Computed values

Sb2SiS3F4 (space group C2, No. 5)
functional: r2SCAN+rVV10
unit cell volume: 497.4 Å³
number of formula units Z: 2

Sb2TeSe2 (space group R3m)
functional: r2SCAN+rVV10
unit cell volume (hexagonal axes, 15 atoms): 435.5 Å³

Mn2CoNi (space group I-4m2, No. 119)
functional: hybrid DFT (HSE06)
remark: doubtful
unit cell volume (Z = 2): 109.7 Å³

Sr2SbBr (space group I4_1/amd, No. 141)
functional: MS-B86bl
unit cell volume (Z = 4): 615.7 Å³

KIn(TeO3)2 (space group Pnma)
functional: AM05
unit cell volume (Z = 4): 670.0 Å³

La2Y2Ge2O (space group I4/mmm)
functional: DFT-PBEsol
unit cell volume (14 atoms): 330.2 Å³

FeOSe (space group P21/c)
functional: DFT (r2SCAN)
unit cell volume: 170.8 Å³
number of formula units Z: 4
volume per atom: 14.23 Å³

AsSeCl (space group P2_1/c, No. 14)
functional: r2SCAN+D4
unit cell volume (Z = 4): 320.8 Å³

PbGa26N27 (space group Fm-3m)
functional: r2SCANh
unit cell volume: 2061 Å³
number of formula units Z: 4
volume per atom: 9.540 Å³

VWMoMn (space group P4_2/mmc, No. 131)
functional: DFT-PBEsol
unit cell volume: 109.1 Å³
number of atoms in the cell: 8
volume per atom: 13.63 Å³

ZrTe (zirconium monotelluride) (space group P4/nmm, No. 129)
functional: DFT (r2SCAN)
unit cell volume: 105.4 Å³
number of atoms in the cell: 4

CsCl-type iron monoaluminide
functional: RPBE
unit cell volume (Z = 1): 24.76 Å³

Cs10CrO5(N3)5F (space group P1, No. 1)
functional: r2SCAN+rVV10
unit cell volume: 735.0 Å³
number of atoms in the cell: 32

C6F4I2 (space group P2_1/c, No. 14)
functional: PET-OMat-S+D3(BJ) (machine-learned potential)
unit cell volume: 430.1 Å³
number of atoms in the cell: 24

Cu2MgGeSe4 (space group I-42m, No. 121)
functional: HSE06+D3
unit cell volume: 349.3 Å³
number of atoms in the cell: 16

HfTiSiGe (space group P2_1/m, No. 11)
functional: CHGNet 0.3.0 (machine-learned potential)
unit cell volume (8 atoms): 133.6 Å³
volume per atom: 16.70 Å³

CuSn2Sb3 (space group Cc, No. 9)
functional: DFT-PBEsol
unit cell volume: 749.5 Å³
number of atoms in the cell: 24

V6GaSi (space group Pm-3, No. 200)
functional: LAK
unit cell volume (8 atoms): 109.2 Å³
volume per atom: 13.65 Å³

ordered Si0.25Ge0.75 (space group R3m, No. 160)
functional: DFT (r2SCAN)
unit cell volume (hexagonal axes, 24 atoms): 529.0 Å³

LuAgS2 (space group I4_1md, No. 109)
functional: r2SCANh
unit cell volume (16 atoms): 337.4 Å³
volume per atom: 21.09 Å³

RuO2 (space group P42/mnm)
functional: hybrid DFT (HSE06)
unit cell volume (Z = 2): 62.64 Å³

Li2ZnGeS4 (space group Fmm2, No. 42)
functional: DFT-PBEsol
remark: doubtful: it relaxed to a cell whose proportions differ from the given one's by over 8%
unit cell volume: 627.1 Å³
number of formula units Z: 4

SrAu2GeSn (space group Imm2)
functional: hybrid DFT (HSE06)
unit cell volume (Z = 2): 230.3 Å³

Cu2Al3 (space group R-3m, No. 166)
functional: DFT-PBE
unit cell volume (hexagonal axes, 15 atoms): 215.8 Å³
volume per atom: 14.38 Å³

TaNi6Al (space group P4/mmm, No. 123)
functional: r2SCAN+rVV10
unit cell volume: 90.84 Å³
number of atoms in the cell: 8

Ti3AuO (space group Pm-3m, No. 221)
functional: DFT-PBE
unit cell volume (5 atoms): 70.60 Å³

RhZn2Ga (space group P21/m)
functional: PET-OMAD-S (machine-learned potential)
unit cell volume (8 atoms): 110.0 Å³

GeSe (space group P63/mmc)
functional: DFT (r2SCAN)
unit cell volume: 90.20 Å³
number of atoms in the cell: 4

Pb2Sn2S3Se (space group Pm)
functional: DFT-PBEsol
unit cell volume: 202.6 Å³
number of formula units Z: 1
volume per atom: 25.33 Å³

GeAs2S2Te2 (space group I-4m2)
functional: DFT-PBE
unit cell volume (Z = 2): 335.4 Å³
volume per atom: 23.96 Å³

Al3InPAs3 (space group Pm, No. 6)
functional: DFT-PBEsol
unit cell volume: 187.1 Å³
number of atoms in the cell: 8

LiCaNi3Ga (space group P6_3mc, No. 186)
functional: DFT-PBE
unit cell volume: 178.2 Å³
number of formula units Z: 2
volume per atom: 14.85 Å³